DFT results

Formula	Symmetry	Theory	Result
TaCoNiAl	F-43m, no. 216	r2SCAN	cell volume (16 atoms) 209.9 Å³
ScWRu	Imma, no. 74	MACE-MPA-0 (machine-learned potential)	cell volume V (Z = 4) 210.8 Å³